| crystal | symmetry | method | hole effective mass in the Fröhlich model [m_e] | electron Fröhlich mass [m_e] |
|---|---|---|---|---|
| stannite CuZn₂InS₄ | I4̄2m | DFT-r2SCAN | 0.91 | 0.17 |